Formula	Symmetry	System	Method	Remark	Result
Cr4AlSi	P4/mmm	-	r2SCAN	-	ρλ along the worst axis 37.5 ×10⁻¹⁶ Ω m²; transport spin polarization P_t 40 %
Y3MgRh2	Ibam, orthorhombic	-	r2SCAN	-	hyperbolic bandwidth 0.00 eV; mean imaginary dielectric constant ε₂ due to interband transitions at wavelengths of 800 to 2500 nm 33
Sc/InAs(110) contact	-	-	r2SCAN	-	γ_int -3.04 J/m2
La2Fe	Pnma, orthorhombic	-	r2SCAN	-	E_form 0.20 eV per atom
C13H14BrN3O2	P-1	-	r2SCAN+rVV10	-	elastic modulus c45 -2.0 GPa; elastic modulus c46 -1.5 GPa; elastic modulus c56 -0.1 GPa
AgAl5Se8	P-42m, tetragonal	T = 300 K	r2SCAN+rVV10	-	median mean free path (MFP) of heat-conducting phonons 23 nm; median group speed of heat-conducting phonon modes 1.7 km/s; median relaxation time of heat-carrying phonons 12 ps
CaYIr4	F-43m, cubic	+2% biaxial strain parallel to (001)	HSE06	-	V/N 18.0 A^3/atom
FrAuPo2	P4/mbm	-	r2SCAN+rVV10	-	ab-plane effective electron mass 1.8 m0; conduction-band effective mass along c 0.21 m0
BaPd2Ga2	P21/c, monoclinic	-	r2SCAN	-	Pd–Ga nearest-neighbor distance 2.45 Å; Ba–Pd nearest-neighbor distance 3.25 Å
BaIn	Cmcm	electrons	r2SCAN+SOC	The undoped crystal's own electrons and holes change the coefficient by 10 μV/K or more up to 10²¹ per cm³ at 300 K, up to 10²¹ at 600 K and up to 10²¹ at 900 K, and the second set's often at heavier doping and lower temperature too. Those values, of which some even have their sign reversed, hang on the overlap, and on giving electrons and holes the same relaxation time. r2SCAN can close a real gap. HSE06 gives these bands no gap	peak τ-scaled power factor σS²/τ at 300 K 2.6 ×10¹⁰ W/(m K² s); peak τ-scaled power factor σS²/τ at 600 K 5.8 ×10¹⁰ W/(m K² s); peak τ-scaled power factor σS²/τ at 900 K 7.7 ×10¹⁰ W/(m K² s)
CrNiRh4Ga2	P4/mmm, tetragonal	-	r2SCAN	-	normalized volume derivative of the magnetic moment, (V/M)(dM/dV) 0.66; bulk modulus of elasticity 216 GPa
Ge2ZrTiO8	Imm2, orthorhombic	-	HSE06	-	V/N 10.4 A^3/atom
junction between Al0.3125In0.6875As and Ga0.5Al0.5Sb grown on InAs(001)	-	-	HSE06+SOC	-	barrier height for electrons going from Al0.3125In0.6875As to Ga0.5Al0.5Sb 0.899 eV; barrier height for holes going from Al0.3125In0.6875As to Ga0.5Al0.5Sb -0.471 eV; calculated E_g(Al0.3125In0.6875As) 0.749 eV; calculated E_g(Ga0.5Al0.5Sb) 1.177 eV
Y6PtIn2	P-62m, hexagonal	germanium substitutional on indium (Ge_{In}), 1 of 6 replaced	HSE06	-	substitution energy E_sub -0.52 eV
Ca5LaAg6	Cmmm, orthorhombic	-	r2SCAN	metallic, and in good metals electrons carry most of the heat	B/G 2.31; P-wave velocity V_P 3.55 km/s; transverse sound velocity 1.86 km/s; average acoustic velocity 2.08 km/s; Debye temperature 210 K; minimum lattice thermal conductivity κ_min 0.47 W m⁻¹ K⁻¹
CsVAs2O7	C2, monoclinic	+3% biaxial strain parallel to (010)	vdW-DF-cx	-	net magnetization 0.18 μB/atom